When Sc3RhIr2 [P4/mmm] is calculated with DFT (r2SCAN), the Fermi-level density of states g(E_F) in the presence of SOC is 0.21 per eV per atom and the cohesive energy with SOC is 6.10 eV atom⁻¹.
When Zr2TaIn [P4/mmm] is calculated with DFT (r2SCAN), the Fermi-level density of states g(E_F) in the presence of SOC is 0.88 per eV per atom.
We ran DFT (r2SCAN) on Ta4SiSe8 [F-43m] and found that its Fermi-level density of states g(E_F) in the presence of SOC is 0.60 per eV per atom.
We ran DFT (r2SCAN) on Mg5ZrIr6 [Cmmm] and found that its Fermi-level density of states g(E_F) in the presence of SOC is 0.41 per eV per atom and its cohesive energy with SOC is 4.86 eV atom⁻¹.
When La6Sn2SbTe3 [C2/m] is calculated with r2SCAN+rVV10, the Fermi-level density of states g(E_F) in the presence of SOC is 0.25 per eV per atom.
When Y2NiAu [P2_1/m] is calculated with DFT (r2SCAN), the Fermi-level density of states g(E_F) in the presence of SOC is 0.61 per eV per atom.
When SnNbSe2 [P6_3/mmc] is calculated with DFT (r2SCAN), the Fermi-level density of states g(E_F) in the presence of SOC is 0.30 per eV per atom.
When Mg5InSn3 [P6_3/mcm] is calculated with DFT (r2SCAN), the Fermi-level density of states g(E_F) in the presence of SOC is 0.37 per eV per atom.
We ran DFT (r2SCAN) on Sr2Pd3PtAl4 [P-4m2] and found that its Fermi-level density of states g(E_F) in the presence of SOC is 0.50 per eV per atom.
When MgHfAuZn [F-43m] is calculated with DFT (r2SCAN), the Fermi-level density of states g(E_F) in the presence of SOC is 0.35 per eV per atom.
When YFePt6 [P4/mmm] is calculated with DFT (r2SCAN), the Fermi-level density of states g(E_F) in the presence of SOC is 0.64 per eV per atom and the cohesive energy with SOC is 5.57 eV atom⁻¹.
When W3Mo [P2/m] is calculated with DFT (r2SCAN), the Fermi-level density of states g(E_F) in the presence of SOC is 0.40 per eV per atom.